Simulation summary

Q: What does GGA-PBEsol give for ordered CdS$_{0.2}$Se$_{0.8}$ (I-4m2)?
A: The volume of the unit cell (20 atoms) is 550.5 Å³.

Q: What does HSE06 give for KHF2 (P63/mmc)?
A: The unit-cell volume (8 atoms) is 139.4 Å³ and the volume per atom is 17.43 Å³.

Q: What does r²SCAN give for CaAg2Ga (R-3m)?
A: The conventional cell volume (hexagonal axes) is 260.9 Å³, the number of formula units Z is 3 and the volume per atom is 21.74 Å³.

Q: What does rev-vdW-DF2 give for NbI2Cl3 (Pmmn)?
A: The cell volume is 438.2 Å³ and the number of atoms in the cell is 12.

Q: What does r²SCAN give for SnTiBa$_{2}$O$_{6}$ (Fm-3m)?
A: The unit-cell volume is 536.1 Å³ and the number of atoms in the cell is 40.

Q: What does r²SCAN give for CdTe?
A: The cell volume is 282.7 Å³, the number of formula units Z is 4 and the volume per atom is 35.34 Å³.

Task: estimate the GGA-PBEsol result for GaInSc$_{2}$N$_{4}$ (P4/mmm).
Answer: unit-cell volume (8 atoms) 89.90 Å³

Task: estimate the r²SCAN result for antiperovskite PbSc$_{3}$B.
Answer: cell volume V (5 atoms) 101.9 Å³

Q: What does GGA-PBEsol give for LaBiAl2O6 (R32)?
A: The unit cell volume (hexagonal axes, Z = 3) is 323.0 Å³.

Task: estimate the r2SCAN+rVV10 result for HfInYTe$_{5}$ (Pm).
Answer: conventional cell volume (Z = 2) 533.3 Å³

Q: What does r²SCAN give for Cs$_{2}$C$_{2}$O$_{4}$ (Pbam)?
A: The unit cell volume (16 atoms) is 299.4 Å³.

Task: estimate the GGA-PBEsol result for AlCuIrZr (F-43m).
Answer: unit cell volume (16 atoms) 244.9 Å³

Q: What does PET-MAD-S 1.6 (machine-learned potential) give for L12 ZnPt$_{3}$?
A: The unit-cell volume (4 atoms) is 59.09 Å³ and the volume per atom is 14.77 Å³.

Q: What does r²SCAN give for TiN (P6$_{3}$/mmc)?
A: The unit cell volume (16 atoms) is 152.8 Å³.

Q: What does r²SCAN give for CsRbIn2As2O (Cm)?
A: The cell volume is 407.8 Å³ and the number of formula units Z is 2.

Task: estimate the PET-OMat-S (machine-learned potential) result for L12 PdFe$_{3}$.
Answer: unit cell volume (Z = 1) 51.71 Å³

Task: estimate the BEEF-vdW result for Rb2PdSe2 (Immm).
Answer: cell volume V 314.5 Å³ and number of atoms in the cell 10

Task: estimate the GGA-PBEsol result for Ga$_{2}$Au$_{2}$SeS$_{3}$ (Cm).
Answer: conventional cell volume 380.6 Å³, number of atoms in the cell 16 and volume per atom 23.79 Å³

Q: What does N12 give for Sc2Pd3In2 (R-3m)?
A: The cell volume (hexagonal axes, 21 atoms) is 394.0 Å³.

Q: What does r²SCAN give for TcSn16Ge8Si7 (P-4)?
A: The volume of the unit cell (Z = 1) is 903.0 Å³.

Q: What does r2SCAN+D3(BJ) give for AsI$_{3}$ (R-3)?
A: The cell volume (hexagonal axes, 24 atoms) is 925.7 Å³ and the volume per atom is 38.57 Å³.

Q: What does GGA-PBEsol give for PbThSe (P4/nmm)?
A: The conventional cell volume is 159.5 Å³ and the number of formula units Z is 2.

Task: estimate the r²SCAN result for In$_{4}$AlGa$_{5}$As$_{8}$Bi$_{2}$ (C2).
Answer: unit cell volume (40 atoms) 1072 Å³

Task: estimate the r2SCAN+rVV10 result for AlInTi$_{4}$N$_{2}$ (P-3m1).
Answer: volume of the unit cell 217.3 Å³, number of atoms in the cell 16 and volume per atom 13.58 Å³

Task: estimate the HSE06 result for V$_{2}$Ti$_{2}$C$_{3}$N (R-3m).
Answer: unit-cell volume (hexagonal axes, Z = 3) 219.1 Å³

Q: What does r2SCAN+rVV10 give for SnSbAs (P4/nmm)?
A: The conventional cell volume (6 atoms) is 152.6 Å³.

Task: estimate the HSE06 result for Ag$_{3}$P$_{11}$ (Cm).
Answer: cell volume V (28 atoms) 579.0 Å³

Q: What does r²SCAN give for PbNi$_{2}$Ho$_{2}$ (Cmmm)?
A: The volume of the conventional unit cell (10 atoms) is 203.3 Å³.

Q: What does PET-OMat-S (machine-learned potential) give for Co$_{2}$Ca$_{2}$O$_{5}$ (Ima2) (remark: not the ground state)?
A: The unit cell volume is 441.9 Å³ and the number of formula units Z is 4.

Q: What does LDA give for ordered Cd$_{0.5}$Zn$_{0.5}$Te (P3m1)?
A: The cell volume is 243.8 Å³ and the number of atoms in the cell is 8.

Task: estimate the PET-OMat-S (machine-learned potential) result for Ag$_{4}$AuSc$_{5}$ (P4/mmm).
Answer: unit cell volume 201.8 Å³ and number of atoms in the cell 10

Q: What does r2SCAN+D4 give for MgZn3F8 (Immm)?
A: The cell volume V is 270.9 Å³, the number of formula units Z is 2 and the volume per atom is 11.29 Å³.